DFT results

PtIrW2 (space group P4/mmm, tetragonal) / HSE06 hybrid DFT / lowest optical phonon at the zone centre (negative if imaginary) 92.78 cm⁻¹
Heusler AlRu2Ti / HSE06 hybrid DFT / lowest optical phonon at the zone centre (negative if imaginary) 192.4 cm⁻¹
Al4Co3Ru (space group P4/mmm, tetragonal) / HSE06 hybrid DFT / lowest optical phonon at the zone centre (negative if imaginary) 122.7 cm⁻¹
InNi2Nb (space group Fm-3m, cubic) / SOGGA / lowest optical phonon at the zone centre (negative if imaginary) 135.3 cm⁻¹
Sr3SSe2 (space group P-3m1, trigonal), +1% uniaxial strain parallel to [1-100] / r2SCAN meta-GGA / lowest optical phonon at the zone centre (negative if imaginary) 78.56 cm⁻¹
AgPtCa6 (space group Amm2, orthorhombic), +2.25% uniaxial strain parallel to [010] / DFT (PBEsol) / lowest optical phonon at the zone centre (negative if imaginary) 55.93 cm⁻¹
InAgSe2 (space group R-3m, rhombohedral), biaxially strained by +1.5% in the (11-20) plane, cell otherwise fixed / MACE-MPA-0 (machine-learned potential) / lowest optical phonon at the zone centre (negative if imaginary) 28.97 cm⁻¹
Ag2Pt3Ba (space group P6/mmm, hexagonal) / DFT (PBEsol) / lowest optical phonon at the zone centre (negative if imaginary) 33.58 cm⁻¹
wurtzite SiC, +1.6% uniaxial strain parallel to [1-100] / DFT (PBEsol) / lowest optical phonon at the zone centre (negative if imaginary) 252.1 cm⁻¹ / mean lattice thermal conductivity at 300 K 442.1 W/(m K) / lattice thermal conductivity across the c axis at 300 K 463.8 W/(m K) / mean lattice thermal conductivity at 300 K with a single isotope of each element 496.4 W/(m K); vs experimental value: unstrained SiC (hexagonal (listed as wurtzite), P63mc): thermal conductivity = 4.9 W/(cm K), or 490 W/(m K); unstrained SiC (α, P63mc): thermal conductivity = 490 W/(m K) (in the basal plane)
ZrAg3F7 (space group Cm, monoclinic) / SevenNet-0 (machine-learned potential) / lowest optical phonon at the zone centre (negative if imaginary) 24.26 cm⁻¹
ThSiSe (space group I4/mmm, tetragonal) / DFT (PBEsol) / lowest optical phonon at the zone centre (negative if imaginary) -149.9 cm⁻¹
Cu2HgGeTeSSe2 (space group P1) / PET-OMAD-S (machine-learned potential) / lowest optical phonon at the zone centre (negative if imaginary) 33.84 cm⁻¹